Task: estimate the GW (G0W0 from PBE) result for YNiSb [F-43m, no. 216].
Answer: computed band gap 0.88 eV

Task: estimate the r²SCAN+rVV10 result for AgAlGeTe4 [I-4, no. 82].
Answer: net moment 0.00 μB/atom

Task: estimate the r²SCAN+rVV10 result for MoPb12S2 [R3m, no. 160].
Answer: volume 27.6 Å³/atom

Task: estimate the LDA result for the wurtzite gallium arsenide(10-10) surface (t_film = 17.5 Å).
Answer: surface ionization energy 4.99 eV
Experimentally, GaAs (F-43m) has a surface ionisation energy of 5.5 eV (sum of gap and electron affinity).